Simulation summary

Mn1 O6 Ti1 V2 in P1 | r2SCAN+U | unit cell volume (10 atoms): 105.0 Å³ | volume per atom: 10.50 Å³
Mg3 N2 Se2 V1 in Pc | r2SCAN+rVV10 | unit cell volume (Z = 10): 1290 Å³
C3 Mg2 in Pnnm | DFT (PBEsol) | unit cell volume: 124.8 Å³ | number of atoms in the cell: 10 | volume per atom: 12.48 Å³
Ag1 I3 Sn1 in P1 | SevenNet-l3i5+D3(BJ) (machine-learned potential) (remark: doubtful) | unit cell volume: 175.9 Å³ | number of formula units Z: 1
Au1 In3 Sr1 in I4mm | r2SCAN+D3(BJ)+SOC | unit cell volume: 257.2 Å³ | number of formula units Z: 2 | volume per atom: 25.72 Å³
W4S2Se5Te in P3m1 | GFN1-xTB (tight binding) | unit cell volume: 220.0 Å³ | number of atoms in the cell: 12 | volume per atom: 18.33 Å³
Ge1 O8 Si2 Sn1 in C2 | r2SCAN meta-GGA | unit cell volume: 362.6 Å³ | number of formula units Z: 2
Ca1 I6 Li2 Sr1 in R3 | r2SCAN+rVV10 | unit cell volume (hexagonal axes, 30 atoms): 1092 Å³ | volume per atom: 36.41 Å³
Al1 Mo3 in Pm-3m | PET-OMat-S (machine-learned potential) | unit cell volume (Z = 1): 61.89 Å³ | volume per atom: 15.47 Å³
C12H10Cl2HgN4O2 in P2/c | r2SCAN+rVV10 | unit cell volume: 690.1 Å³ | number of formula units Z: 2
N4 Ru1 Ta3 in P-6m2 | r2SCAN-L | unit cell volume: 87.17 Å³ | number of formula units Z: 1
Os1 Te4 Tm5 in I4/m | r2SCAN+rVV10 | unit cell volume: 555.8 Å³ | number of atoms in the cell: 20
Mg4 S1 Se3 in P-43m | r2SCAN+rVV10 | unit cell volume: 200.9 Å³ | number of formula units Z: 1
Mg1 O24 W9 in R3 | r2SCAN+U | unit cell volume (hexagonal axes): 1920 Å³ | number of formula units Z: 3
Li2LuBiTe4 in P2/m | r2SCAN+rVV10 | unit cell volume: 227.4 Å³ | number of atoms in the cell: 8
Au4 Ge1 P4 Pb1 in Amm2 | DFT (PBE) | unit cell volume (20 atoms): 422.7 Å³ | volume per atom: 21.13 Å³
Ni1 Rh1 Te6 in R-3 | r2SCAN meta-GGA | unit cell volume (hexagonal axes, 24 atoms): 589.4 Å³ | volume per atom: 24.56 Å³
N1 Sn4 in Cmmm | SCAN+rVV10 | unit cell volume: 229.1 Å³ | number of atoms in the cell: 10 | volume per atom: 22.91 Å³
C2 Ge1 Si1 in C2/m | PET-OMat-S (machine-learned potential) | unit cell volume: 182.4 Å³ | number of formula units Z: 4 | volume per atom: 11.40 Å³
Ag1 Al3 Sr2 in Cm | r2SCAN meta-GGA | unit cell volume (12 atoms): 303.4 Å³ | volume per atom: 25.28 Å³
In2PbCl6 in R3 | vdW-DF-C09 | unit cell volume (hexagonal axes, Z = 3): 699.2 Å³ | volume per atom: 25.89 Å³
Ca1 F1 S1 in C2/m | DFT-LDA | unit cell volume (Z = 4): 199.5 Å³
La1 Mn1 Nb1 O6 Sr1 in P21 | r2SCAN meta-GGA | unit cell volume: 263.6 Å³ | number of formula units Z: 2 | volume per atom: 13.18 Å³
Se2 Th1 in Pnma | r2SCAN+SOC | unit cell volume (Z = 4): 309.4 Å³ | volume per atom: 25.78 Å³